Computed values

crystal, symmetry, case, theory, result
Sc4Ir2Zn, R-3m, -, r²SCAN, imaginary part of the dielectric constant due to interband transitions at 0.5 eV 39; imaginary part of the dielectric constant due to interband transitions at 0.75 eV 29; imaginary part of the dielectric constant due to interband transitions at 1 eV 21; imaginary part of the dielectric constant due to interband transitions at 1.25 eV 20; imaginary part of the dielectric constant due to interband transitions at 1.5 eV 17; imaginary part of the dielectric constant due to interband transitions at 2 eV 15
Sr3Li4Ge2N6, C2/m, hole-type charge carriers, r2SCAN with spin–orbit coupling, Seebeck coefficient at 900 K and a carrier concentration of 1e+18 cm⁻³ 745 μV K⁻¹; Seebeck coefficient at 900 K and a carrier concentration of 1e+19 cm⁻³ 547 μV K⁻¹; Seebeck coefficient at 900 K and a carrier concentration of 1e+20 cm⁻³ 350 μV K⁻¹; Seebeck coefficient at 900 K and a carrier concentration of 1e+21 cm⁻³ 166 μV K⁻¹